Simulation summary

According to r2SCAN+rVV10, MoRbO2F3 (Imma, no. 74) has a volume of the unit cell of 455.8 Å³ and a number of formula units Z of 4.
According to DFT (r2SCAN), BiInNaSb3 (Pnma, no. 62) has a volume of the unit cell (Z = 4) of 814.6 Å³.
According to r2SCAN+rVV10, GaY6Te2S3 (C2/m, no. 12) has a volume of the unit cell of 585.6 Å³ and a number of formula units Z of 2.
According to r2SCAN+rVV10, SnNa2S2 (Pnma, no. 62) has a volume of the unit cell (20 atoms) of 503.6 Å³.
According to DFT (r2SCAN), Ti3W2C5 (R-3m, no. 166) has a volume of the unit cell (hexagonal axes, 30 atoms) of 307.7 Å³.
At the r2SCAN+U level, Mo3Cr8Li5O19 (P1, no. 1) shows a volume of the unit cell (35 atoms) of 345.8 Å³.
At the hybrid DFT (HSE06) level, ZrRh2Pd (P4/mmm) shows a volume of the unit cell (Z = 1) of 60.92 Å³ and a volume per atom of 15.23 Å³.
At the PBE+U level, Cr2BiAuO6 (R3, no. 146) shows a volume of the unit cell (hexagonal axes, Z = 3) of 364.5 Å³ and a volume per atom of 12.15 Å³.